Calculated properties

Task: estimate the DFT-LDA result for CdAl2SnO6 [P-3m1].
Answer: conventional cell volume 110.6 Å³, number of atoms in the cell 10 and volume per atom 11.06 Å³

Q: What does SCAN give for CsCl-type caesium iodide [Pm-3m]?
A: The unit cell volume is 97.40 Å³, the number of atoms in the cell is 2 and the volume per atom is 48.70 Å³.

Task: estimate the DFT (PBEsol) result for β1-NiZn.
Answer: unit-cell volume 22.99 Å³ and number of atoms in the cell 2

Task: estimate the DFT-LDA result for ordered Hg0.25Cd0.75S0.25Te0.75 [P3m1].
Answer: unit cell volume (8 atoms) 247.5 Å³ and volume per atom 30.94 Å³

Q: What does DFT-LDA give for ZnO [F-43m]?
A: The volume of the unit cell is 91.37 Å³, the number of atoms in the cell is 8 and the volume per atom is 11.42 Å³.

Q: What does DFT (PBEsol) give for Ta3W2Rh [P4/mmm]?
A: The unit cell volume is 97.71 Å³ and the number of formula units Z is 1.

Q: What does r2SCAN meta-GGA give for RuO2 [P42/mnm]?
A: The cell volume V is 62.34 Å³, the number of atoms in the cell is 6 and the volume per atom is 10.39 Å³.

Q: What does DFT (PBEsol) give for bismuth monoselenide (BiSe) [Fm-3m]?
A: The cell volume V (Z = 4) is 222.7 Å³.

Task: estimate the PET-OMAD-S (machine-learned potential) result for Sn3Ge5 [P-43m].
Answer: volume of the unit cell 216.6 Å³ and number of formula units Z 1

Task: estimate the DFT (PBEsol) result for ordered Hf0.5Ti0.5O2 [C2/m].
Answer: unit cell volume 304.8 Å³, number of atoms in the cell 24 and volume per atom 12.70 Å³

Task: estimate the AM05 result for CaAuSb [P63mc].
Answer: unit-cell volume 144.1 Å³ and number of formula units Z 2

Task: estimate the r2SCAN meta-GGA result for TaNbW2C3 [R3m].
Answer: unit cell volume (hexagonal axes, 21 atoms) 248.5 Å³

Q: What does r2SCAN meta-GGA give for BaLaAl [Cmcm]?
A: The unit cell volume is 504.5 Å³, the number of atoms in the cell is 12 and the volume per atom is 42.04 Å³.

Task: estimate the DFT (PBE) result for CaZn3O4 [Amm2].
Answer: volume of the unit cell 218.6 Å³ and number of formula units Z 2

Q: What does DFT (PBEsol) give for Mn2Fe2PtNi3 [C2/m]?
A: The conventional cell volume (16 atoms) is 186.0 Å³.

Task: estimate the DFT-LDA result for GeHf5N8 [I-4].
Answer: cell volume (28 atoms) 347.1 Å³

Task: estimate the DFT (PBEsol) result for SnSi3O8 [C2].
Answer: cell volume 375.1 Å³ and number of formula units Z 2

Q: What does r2SCAN meta-GGA give for Be4NiO5 [Pmn21]?
A: The unit cell volume (40 atoms) is 294.8 Å³.

Task: estimate the MACE-MPA-0 (machine-learned potential) result for Zn3SeTe2 [P-3m1].
Answer: volume of the conventional unit cell 133.7 Å³, number of formula units Z 1 and volume per atom 22.28 Å³

Q: What does DFT (PBEsol) give for PdHg2 [Fm-3m]?
A: The cell volume V is 257.2 Å³ and the number of atoms in the cell is 12.

Task: estimate the r²SCANh result for Bi15GaO24 [P1].
Answer: unit cell volume 723.2 Å³ and number of atoms in the cell 40

Task: estimate the DFT (PBE) result for bcc elemental lithium.
Answer: cell volume (2 atoms) 40.42 Å³

Q: What does HSE06 hybrid DFT give for double perovskite Sr2LuNbO6?
A: The unit cell volume (20 atoms) is 274.6 Å³.

Task: estimate the r2SCAN meta-GGA result for MgZr3N4 [Pm-3m].
Answer: unit cell volume (8 atoms) 93.44 Å³

Task: estimate the r2SCAN meta-GGA result for Ga3As2Sb [P63mc].
Answer: unit-cell volume 297.1 Å³ and number of atoms in the cell 12

Q: What does DFT (PBE) give for BiVO4 [Cmmm]?
A: The conventional cell volume is 157.6 Å³ and the number of formula units Z is 2.

Q: What does DFT (PBEsol) give for CuFeBr2I2 [P1]?
A: The unit-cell volume is 187.8 Å³, the number of formula units Z is 1 and the volume per atom is 31.30 Å³.

Task: estimate the HSE06 hybrid DFT result for Cu2TiO3 [C2/m].
Answer: volume of the unit cell (24 atoms) 315.6 Å³ and volume per atom 13.15 Å³

Task: estimate the DFT-LDA result for RuPt4 [I4/m].
Answer: unit cell volume (Z = 2) 143.5 Å³ and volume per atom 14.35 Å³

Q: What does r2SCAN meta-GGA give for Rh2AlSi2 [P-3m1]?
A: The unit cell volume (5 atoms) is 71.81 Å³.

Task: estimate the r2SCAN meta-GGA result for AlTaS4 [I41md].
Answer: volume of the unit cell (Z = 4) 475.9 Å³

Task: estimate the r²SCAN+rVV10 result for GeCO2Cl [C2/m].
Answer: volume of the conventional unit cell 330.5 Å³ and number of formula units Z 4